Gd2Cl3 in C2/m; r²SCAN+rVV10; band gap pressure coefficient: -23.1 meV/GPa; computed band-gap deformation potential dE_g/d ln V: 0.74 eV; computed V(∂Eg^dir/∂V): 0.75 eV; volume dependence of the magnetic moment, ∂ln m/∂ln V: 0.07; bulk modulus: 32.0 GPa
Cs2AgNbSe4 in Fddd; r²SCAN+rVV10; bulk modulus divided by modulus of rigidity: 2.68; longitudinal speed of sound: 2.38 km/s; transverse sound velocity: 1.19 km/s; mean sound velocity vm: 1.33 km/s; T_Debye: 122 K; κ_min: 0.25 W/m·K
BaTb2S4 in Pnma, chlorine dopant on a sulfur site, site 4c at 0.48 0.25 0.28; r²SCAN+rVV10 with HSE06 band edges (remark: 4f levels left out); transition level ε(+1/0) measured from the VBM: 2.55 eV; transition level ε(+1/0) measured down from the CBM: 0.03 eV
BaP2O6 in P212121, electrons; HSE06 + SOC; thermopower at 900 K for a doping level of 1e+18 cm⁻³: -542 uV/K; thermopower at 900 K for a doping level of 1e+19 cm⁻³: -346 uV/K; thermopower at 900 K for a doping level of 1e+20 cm⁻³: -162 uV/K
Mg2Co3Ga in R-3m; r2SCAN; total magnetic moment per atom: 0.71 μB per atom
K2PbO2 in P-1; r2SCAN; electron Fröhlich coupling constant: 2.84; polaron binding energy for electrons: 110 meV; polaron-renormalized electron effective mass: 1.6 m0; hole Fröhlich coupling constant: 5.77; mean longitudinal optical phonon energy: 37 meV
Hf3N4 in C2/m, holes in the valence band; r²SCAN + SOC (remark: The undoped crystal's own electrons and holes change the coefficient by 10 μV/K or more up to 10¹⁸ per cm³ at 900 K, and the second set's often at heavier doping and lower temperature too. Those values hang on the gap, and on giving electrons and holes the same relaxation time. r2SCAN usually makes a gap too narrow. HSE06 gives these bands a gap of 1.88 eV); thermopower at 300 K for a doping level of 1e+18 cm⁻³: 593 uV/K; thermopower at 300 K for a doping level of 1e+19 cm⁻³: 396 uV/K; thermopower at 300 K for a doping level of 1e+20 cm⁻³: 206 uV/K; thermopower at 300 K for a doping level of 1e+21 cm⁻³: 63 uV/K
Sc2InB2N5 in P-1; PBEsol (remark: doubtful); conduction-band effective mass: 0.60 m0